Compound	Space group	Method	Field gradient Vzz (Cu) [×10²¹ V/m²]	Field gradient's asymmetry (Cu)	Quadrupole coupling size (Cu) [MHz]	Highest NQR line (Cu) [MHz]
SrYCuTe3	P21/m	r²SCAN+rVV10	1.51	0.02	8.04	4.02